AgGa3As2Te2 (space group P-4m2) by r2SCAN (remark: doubtful: the gap is so narrow that the bands may be inverted) -> me* 0.04 m_0
MgAl2Se4 (space group R-3m), H_i center, in the growth environment that most promotes this defect by r2SCAN+rVV10 with HSE06 band edges -> defect formation energy of the +1 charge state for EF at the valence band edge 0.51 eV, defect formation energy of the -1 charge state for EF at the valence band edge 2.35 eV
Rb2KGaBi2 (space group Ibam) by r2SCAN+rVV10 -> occupation n_4p per Ga atom 2.0, occupation n_6s per Bi atom 1.7, centre of gravity of the occupied Bi 6s states with respect to the top of the valence band -9.98 eV, occupation n_6p per Bi atom 4.1, centre of gravity of the occupied Bi 6p states with respect to the top of the valence band -1.10 eV
NbS (space group P-6m2), at a temperature of 600 K by r2SCAN -> third-order force as a percentage of the second-order force for classical thermal displacements 20, 4ph percentage of the scattering rate of heat-carrying modes 10, wave-like tunneling share of κL in percent 1